DFT results

crystal & space group & functional & remark & incompressibility [GPa] \\
\hline
Er2NO & R-3m & SevenNet-l3i5 (machine-learned potential) & not the ground state & 167 \\
rhombohedral SrNiBr$_{6}$ & R$\bar{3}$m & DFT-PBEsol & - & 17 \\
monoclinic KAsOF$_{4}$ & P2$_{1}$/c & DFT-r2SCAN & - & 18 \\
stannite Cu2ZnSiS4 & I-42m & DFT-r2SCAN & - & 88 \\